compound; symmetry; method; hull distance [meV atom⁻¹]; cohesive energy [eV per atom]; electronic DOS g(EF) [per eV per atom]; unrenormalized Sommerfeld coefficient γ0 [mJ/(mol K²)]; density [g/cm³]; energy of formation including the spin-orbit interaction [eV per atom]; observed
tetragonal WSi2; I4/mmm; r2SCAN; 0.0; 6.08; 0.06; 0.45; 9.90; -0.288; density 9.9 g/cm³ (300 K), formation enthalpy -0.318 eV/atom (C11 tetragonal)